[optB86b-vdW] rhombohedral Bi4Po3 (R-3m): density = 9.60 g/cm³, energy above competing phases = -9 meV/atom, states at Fermi level = 0.03 per eV per atom
[DFT-r2SCAN] hexagonal intermetallic Ti4Fe3Zn5 (P-6m2): density = 6.70 g/cm³, energy above competing phases = 27 meV/atom, cohesive energy = 3.58 eV/atom, states at Fermi level = 0.54 per eV per atom
[DFT-r2SCAN] orthorhombic sodium nickel aluminum oxide (Na7Ni3Al10O24) (Amm2): density = 3.77 g/cm³, cohesive energy = 5.32 eV/atom
[r2SCAN+rVV10] amorphous Si72Ba19Mg9 oxynitride with 59% N (remark: a learned potential made the glass): density = 3.470 g/cm³, Young's modulus = 107.654 GPa, mean coordination of the cations = 4.685, mean bond length = 2.098 Å, formation energy = -1.897 eV/atom